Computed values

Compound & Space group & Method & Volume of the unit cell (18 atoms) [Å³] & Volume per atom [Å³] \\
\hline
KRbSiF2Cl4 & No. 8 & WC & 421.2 & 23.40 \\